CsAgAu2Se2 (C2/m), C2/m order with 67% unlike pairs by SevenNet-l3i5 (machine-learned potential) → volume 35 Å³ per atom